Compound & Space group & System & Method & Remark & Result & expt. \\
\hline
CaMn(BO$_3$)$_2$ & R$\bar{3}$, no. 148 & - & r2SCAN+U & - & convex hull distance ΔE$_{hull}$ 11 meV/atom; theoretical density 3.51 g/cm^3 & - \\
Sc$_4$In$_3$AlN$_8$ & Pm, no. 6 & neutral aluminum on the indium site (Al$_{\mathrm{In}}$) (site 2 of 3), 32 atoms per supercell & r²SCAN & - & avg. 1NN radial relaxation around the defect (+ outward, − inward) -0.118 Å; greatest distance moved by any host atom 0.142 Å & - \\
Y$_3$ScCu$_2$ & Pmc2$_1$, no. 26 & - & r²SCAN & - & mean atomic volume 24.3 A^3/atom & - \\
CuO$_6$Sr$_2$Te & I4/m, #87 & - & r²SCAN & - & convex hull distance ΔE$_{hull}$ 0.0 meV/atom; cohesion energy 4.71 eV atom⁻¹; theoretical density 6.11 g/cm^3; formation energy per atom including spin-orbit coupling -2.018 eV atom⁻¹ & - \\
Fe$_2$AlB$_2$ & P4/mbm, no. 127 & - & r²SCAN & - & stiffness coefficient c$_{11}$ 499 GPa; stiffness coefficient c$_{12}$ 135 GPa; stiffness coefficient c$_{13}$ 148 GPa; stiffness coefficient c$_{33}$ 442 GPa; stiffness coefficient c$_{44}$ 179 GPa; stiffness coefficient c$_{66}$ 176 GPa & - \\
Ni$_3$Li & I4/mmm, no. 139 & - & BEEF-vdW & doubtful: it includes the strain energy of another functional's geometry & formation energy 0.01 eV atom⁻¹ & - \\
Rb2SrI2Cl2 & I4/mmm & - & r2SCAN+rVV10 & - & hole effective mass in the ab plane 3.3 m₀; hole effective mass along [001] 4.8 m₀ & - \\
NbV$_4$Ni$_4$P$_4$ & I4/m, no. 87 & - & r²SCAN & - & rigidity modulus 111 GPa; Young's modulus E 284 GPa; Poisson ratio (ν) 0.28; theoretical density 6.94 g/cm^3; bulk modulus B 211 GPa; A^U 0.04 & - \\
orthorhombic SnS & Pnma, no. 62 & temperature: 300, bands: hse06, carriers: holes, doping: 19 & AMSET without the carriers' screening of phonons (r2SCAN's bands fitted to HSE06's, with spin-orbit coupling) & - & p-type carrier mobility at 300 K computed with AMSET 55 cm²/(V s); hole mobility μ$_h$ at 300 K along the second-highest-mobility axis (AMSET) 72 cm²/(V s); Fröhlich scattering fraction for holes in the impurity-free crystal at 300 K 85 %; intrinsic hole–polar-phonon scattering rate at 300 K 51.8 per ps; hole mobility at p = 10¹⁹ cm⁻³ and 300 K (AMSET) 42 cm²/(V s); p-type conductivity at p = 10¹⁹ cm⁻³ and 300 K (AMSET) 67 S/cm & hole mobility = 90 cm²/(V s) (single crystal, 1e+18 carriers per cm³, 300 K, p-type) \\
W$_5$CrIr$_6$ & Immm, no. 71 & - & r²SCAN & - & mean atoms-in-molecules (AIM) charge on W 0.92 e; mean atoms-in-molecules (AIM) charge on Cr 0.93 e; mean atoms-in-molecules (AIM) charge on Ir -0.92 e & - \\
K$_4$AtBr$_3$ & Cmmm, no. 65 & - & r2SCAN+rVV10 & - & valence-band separation E$_{v1}$ − E$_{v2}$ 0.22 eV & - \\
LaNiPN(100) slab & P4/nmm, no. 129 & LaNiPN-terminated, with LaNiPN beneath & r²SCAN & - & azimuthally averaged tensile surface stress 0.9 N/m & - \\
MgHfZr$_4$ & P2$_1$/m, no. 11 & - & r²SCAN & - & principal component of the electric field gradient at the magnesium site 1.01 ×10²¹ V/m²; Mg-site field-gradient asymmetry parameter 0.11; magnitude of the Mg quadrupole coupling constant 4.85 MHz; highest pure quadrupole resonance frequency of magnesium 1.45 MHz; principal component of the electric field gradient at the hafnium site 8.67 ×10²¹ V/m²; Hf-site field-gradient asymmetry parameter 0.80 & - \\
Rb$_2$Se$_3$ & Cmc2$_1$, no. 36 & free holes & HSE06 + spin-orbit coupling & - & thermoelectric power at 600 K and a carrier density of 1e+18 cm⁻³ 728 μV K⁻¹; thermoelectric power at 600 K and a carrier density of 1e+19 cm⁻³ 530 μV K⁻¹; thermoelectric power at 600 K and a carrier density of 1e+20 cm⁻³ 332 μV K⁻¹; thermoelectric power at 600 K and a carrier density of 1e+21 cm⁻³ 139 μV K⁻¹ & - \\
Mg$_6$LaSc & P4/mmm, no. 123 & - & HSE & - & theoretical bandgap 0.00 eV & - \\
ZnS & P6$_3$mc, no. 186 & - & r²SCAN & - & stiffness coefficient c$_{11}$ 130 GPa; stiffness coefficient c$_{12}$ 60.5 GPa; stiffness coefficient c$_{13}$ 45.4 GPa; stiffness coefficient c$_{33}$ 146 GPa; stiffness coefficient c$_{44}$ 30.9 GPa & - \\
C$_{14}$H$_{20}$Br$_2$O$_2$ & P2$_1$/c, no. 14 & - & HSE & - & theoretical bandgap 4.26 eV & - \\
Mn2FeC & P21/c & - & r2SCAN + spin-orbit coupling & - & m$_{orb}$(Fe) for M ∥ b 0.040 Bohr magnetons & - \\
ZnAsSe$_2$S & P$\bar{1}$, no. 2 & - & rVV10 & doubtful & harmonic mean of the directional hole effective masses 0.781 m₀ & - \\
Zr$_2$NbPt & P4/mmm, no. 123 & - & r²SCAN & - & ω$_p$ 5.41 eV; root-mean-square Fermi velocity 4.97 ×10⁵ m/s; figure of merit ρ$_{0λ}$ 9.41 ×10⁻¹⁶ Ω m²; minimum unscreened plasma frequency 4.86 eV; maximum plasma frequency 6.36 eV; ρλ product along the best axis 7.05 ×10⁻¹⁶ Ω m² & - \\
RbAgI$_4$ & C2/m, no. 12 & - & r2SCAN+rVV10 & - & theoretical bandgap 1.48 eV & - \\
TiIrCu & Cmcm, no. 63 & - & GGA-PBEsol & - & lowest optical-branch frequency at the BZ center (negative for an imaginary mode) 17.83 1/cm & - \\
NiSiO$_3$ & R$\bar{3}$, no. 148 & using the NiGeO$_3$ cell parameters & GGA-PBEsol & - & total magnetic moment per atom 0.40 μB/atom & - \\
AlB2-type TaB$_2$ & P6/mmm, no. 191 & - & MN12-SX & - & theoretical bandgap 0.00 eV & band gap = 0 eV (metallic, no gap) \\
Pd$_7$Se$_4$(001) slab & P2$_1$2$_1$2, no. 18 & - & r2SCAN+rVV10 & - & work function Φ 5.12 eV & - \\
SrZn$_2$AlSi & Imm2, no. 44 & - & r²SCAN & metallic, and in good metals electrons carry most of the heat & electronic thermal conductivity LσT at 300 K (Wiedemann–Franz) 49 W/(m K); K/G 1.24; speed of longitudinal sound waves 5.48 km s⁻¹; transverse wave speed c$_T$ 3.42 km s⁻¹; average sound velocity 3.77 km s⁻¹; characteristic Debye temperature Θ 416 K; minimum lattice contribution to the thermal conductivity 0.94 W/(m K) & - \\
Ca$_2$Co$_2$Ni$_{15}$ & R$\bar{3}$m, no. 166 & - & r²SCAN & - & saturation magnetization 0.63 T; spin polarization at E$_F$ -70 % & - \\
RuCuGa$_2$ & P4/mmm, no. 123 & - & r²SCAN & - & Ru-4d N(E$_F$) per eV per Ru atom 0.37; Cu-3d N(E$_F$) per eV per Cu atom 0.14; Ga-4s N(E$_F$) per eV per Ga atom 0.078; Ga-4p N(E$_F$) per eV per Ga atom 0.19 & - \\
Ba$_8$Bi$_5$At & I$\bar{4}$, no. 82 & - & r2SCAN+rVV10 & - & formation energy -1.31 eV atom⁻¹ & - \\
Ta2GaC MAX phase & P63/mmc & - & r²SCAN & - & stiffness coefficient c$_{11}$ 351 GPa; stiffness coefficient c$_{12}$ 117 GPa; stiffness coefficient c$_{13}$ 159 GPa; stiffness coefficient c$_{33}$ 330 GPa; stiffness coefficient c$_{44}$ 155 GPa & - \\
ZrFe5Ga7 & Cm & - & PBEsol+DMFT & - & highest long-lived on-site d-electron moment in the paramagnetic (PM) phase 1.694 Bohr magnetons; max. d-shell μ$_{inst}$ 2.272 Bohr magnetons & - \\
SrNi2Ge2 & I4/mmm & - & r²SCAN & - & principal component of the electric field gradient at the strontium site -2.50 ×10²¹ V/m²; Sr-site field-gradient asymmetry parameter 0.00; magnitude of the Sr quadrupole coupling constant 18.5 MHz; highest pure quadrupole resonance frequency of strontium 3.08 MHz; principal component of the electric field gradient at the nickel site 0.41 ×10²¹ V/m²; Ni-site field-gradient asymmetry parameter 0.00 & - \\